CaAgAu2Al2 (space group P-3m1); r²SCAN; V<sub>zz</sub>(Al): 2.24 ×10²¹ V/m²; asymmetry parameter η of the Al EFG tensor: 0.00; unsigned quadrupole coupling constant (QCC) of Al: 7.94 MHz; highest zero-field quadrupole resonance frequency of the Al nuclei: 2.38 MHz